Computed values

| Crystal | Space group | Theory | Remark | Result |
|---|---|---|---|---|
| CoNiCd2 | P4/mmm | DFT (PBEsol) | doubtful; another spin order may be lower | net magnetic moment 1.04 μB/formula unit |
| ZrAl4C4 | P-3m1 | DFT (r2SCAN) | - | magnetic moment 0.00 μB per formula unit |
| DySbOS2 | Pmn21 | DFT (r2SCAN) | 4f moments left out | total magnetic moment 0.00 μB/formula unit |
| PaCo2SiC | Cmcm | DFT (r2SCAN) | - | magnetic moment 0.00 μB per formula unit |
| orthorhombic AgInS2 | - | r²SCAN+rVV10 | - | total magnetic moment 0.00 μB per formula unit |
| Cu3Zn2O5 | P2 | DFT (r2SCAN) | - | total spin moment per formula unit 0.25 μB |
| Fe3CoB2 | Fmm2 | DFT (r2SCAN) | - | M_tot per f.u. 8.26 μB |
| La4NiSi5O18 | P1 | r²SCAN0 | the magnetic order is undecided | net magnetic moment 2.00 μB/formula unit |
| cubic Laves phase ScAl2 | - | DFT (PBEsol) | - | total spin moment per formula unit 0.00 μB |
| tetragonal Fe2B | I4/mcm | DFT (PBEsol) | - | magnetic moment 3.37 μB/formula unit |
| Tl2Ba3N4 | Pnna | DFT (r2SCAN) | - | net moment 0.00 μB/formula unit |
| In2Al2Bi3As | Cmm2 | DFT (r2SCAN) | - | total magnetic moment per formula unit 0.00 μB |